{"compound": "Sc₈AsP₅Te₂", "space_group": "No. 71", "method": "DFT-HSE06", "unit-cell volume (Z = 2) [Å³]": 651.7}
{"compound": "PNO", "space_group": "No. 81", "method": "DFT-PBEsol", "unit cell volume [Å³]": 151.9, "number of atoms in the cell": 12}
{"compound": "La₂Co₂Al₂C", "space_group": "No. 12", "method": "DFT-r2SCAN", "unit cell volume (14 atoms) [Å³]": 266.6}
{"compound": "YSc2InN4", "space_group": "P4/mmm", "method": "DFT-r2SCAN", "conventional cell volume (8 atoms) [Å³]": 101.3}
{"compound": "alpha-quartz SiO₂", "method": "DFT-r2SCAN", "unit-cell volume (9 atoms) [Å³]": 113.8, "volume per atom [Å³]": 12.64}
{"compound": "Ti₄C₃N", "space_group": "No. 221", "method": "DFT-r2SCAN", "volume of the unit cell (Z = 1) [Å³]": 79.82}
{"compound": "CdSnO₂", "space_group": "No. 99", "method": "PBE+D3(BJ)", "remark": "doubtful", "unit cell volume (4 atoms) [Å³]": 66.77, "volume per atom [Å³]": 16.69}
{"compound": "CsKAuCl", "space_group": "No. 160", "method": "DFT-r2SCAN", "cell volume (hexagonal axes, 12 atoms) [Å³]": 471.7}
{"compound": "Zn₂OCl₂", "space_group": "No. 70", "method": "DFT-HSE06", "unit cell volume [Å³]": 698.5, "number of atoms in the cell": 40}
{"compound": "Ca₃PdCu", "space_group": "No. 11", "method": "DFT-PBEsol", "volume of the conventional unit cell [Å³]": 250.1, "number of atoms in the cell": 10}
{"compound": "Fe2P-type Pd₂Ge", "method": "BEEF-vdW", "cell volume V (Z = 3) [Å³]": 141.4}
{"compound": "Hf₂Ge", "space_group": "No. 140", "method": "DFT-r2SCAN", "conventional cell volume [Å³]": 229.1, "number of formula units Z": 4}
{"compound": "In2Al5Ga3N10", "space_group": "Pm", "method": "DFT-PBEsol", "conventional cell volume [Å³]": 189.6, "number of formula units Z": 1}
{"compound": "AuIn₂SnBi", "space_group": "No. 156", "method": "MACE-MPA-0 (machine-learned potential)", "unit-cell volume [Å³]": 141.8, "number of atoms in the cell": 5}
{"compound": "HgCl₂", "space_group": "No. 64", "method": "rev-vdW-DF2", "volume of the conventional unit cell (12 atoms) [Å³]": 342.2}
{"compound": "CaPbSiO5", "space_group": "C2/c", "method": "DFT-r2SCAN", "cell volume V (Z = 4) [Å³]": 416.3, "volume per atom [Å³]": 13.01}
{"compound": "Ti3HfAl2C2", "space_group": "P3m1", "method": "DFT-HSE06", "volume of the unit cell (8 atoms) [Å³]": 115.5}
{"compound": "BaZr₂As", "space_group": "No. 63", "method": "DFT-r2SCAN", "volume of the conventional unit cell (Z = 4) [Å³]": 501.0}
{"compound": "Ni3AuSn2", "space_group": "P-3m1", "method": "DFT (LDA)", "volume of the conventional unit cell [Å³]": 86.29, "number of atoms in the cell": 6}
{"compound": "CaSrNF", "space_group": "No. 160", "method": "DFT-PBEsol", "volume of the unit cell (hexagonal axes, 12 atoms) [Å³]": 201.7, "volume per atom [Å³]": 16.81}
{"compound": "ordered In₀.₅Ga₀.₅Sb₀.₂₅As₀.₇₅", "space_group": "No. 156", "method": "PET-OMat-S (machine-learned potential)", "volume of the conventional unit cell [Å³]": 226.5, "number of atoms in the cell": 8, "volume per atom [Å³]": 28.32}
{"compound": "LiPtAl₂", "space_group": "No. 225", "method": "DFT-r2SCAN", "volume of the conventional unit cell [Å³]": 221.1, "number of formula units Z": 4}
{"compound": "Ti₄SiAs₃", "space_group": "No. 187", "method": "DFT-r2SCAN", "cell volume (Z = 1) [Å³]": 137.7}
{"compound": "SrRhSi₃", "space_group": "No. 107", "method": "DFT-r2SCAN", "conventional cell volume [Å³]": 180.9, "number of formula units Z": 2}
{"compound": "Hf₄NiBi₂", "space_group": "No. 140", "method": "DFT-r2SCAN", "unit-cell volume (Z = 4) [Å³]": 625.2, "volume per atom [Å³]": 22.33}
{"compound": "Ti₃Nb₃Pt₂", "space_group": "No. 155", "method": "DFT-PBEsol", "unit cell volume (hexagonal axes) [Å³]": 386.6, "number of formula units Z": 3, "volume per atom [Å³]": 16.11}
{"compound": "CaPtGa", "space_group": "No. 62", "method": "DFT-r2SCAN", "cell volume [Å³]": 237.6, "number of formula units Z": 4}
{"compound": "TaRu₅", "space_group": "No. 123", "method": "DFT-r2SCAN", "volume of the unit cell [Å³]": 85.74, "number of formula units Z": 1}
{"compound": "RbBiO2", "space_group": "C2/c", "method": "r²SCAN+rVV10", "volume of the conventional unit cell (16 atoms) [Å³]": 327.7}
{"compound": "CdZnO₂", "space_group": "No. 160", "method": "WC", "volume of the unit cell (hexagonal axes) [Å³]": 165.1, "number of formula units Z": 3}
{"compound": "ZrSi3", "space_group": "Pmma", "method": "DFT-r2SCAN", "unit cell volume (Z = 2) [Å³]": 143.0, "volume per atom [Å³]": 17.87}
{"compound": "CGe5Si2", "space_group": "Pmm2", "method": "DFT-PBEsol", "unit cell volume (Z = 1) [Å³]": 149.7, "volume per atom [Å³]": 18.71}